PET-OMat-S (machine-learned potential) predicts that PdSrH$_2$ [R$\bar{3}$m] has a bulk modulus of 35 GPa. DFT (r2SCAN) gives IrCo [P4/mmm] a bulk modulus of 261 GPa. r²SCAN+U gives CoAgPO$_4$ [P$\bar{1}$] a bulk modulus of 92 GPa. hybrid DFT (HSE06) predicts that NbCu2 [I4/mmm] has a bulk modulus of 149 GPa. PET-OMat-S (machine-learned potential) predicts that AlCd$_2$CuSe$_4$ [I$\bar{4}$2m] has a bulk modulus of 52 GPa. DFT (r2SCAN) predicts that Zn$_2$Pd$_2$La [I4/mmm] has a bulk modulus of 96 GPa. DFT (r2SCAN) predicts that Rh$_4$BaSi$_4$ [I4/m] has a bulk modulus of 143 GPa. DFT (r2SCAN) gives MoGa$_2$O$_6$ [Pbcn] a bulk modulus of 208 GPa.